Simulation summary

LuCuO2 (space group R-3m, No. 166)
functional: r2SCAN
formation energy: -2.6 eV/atom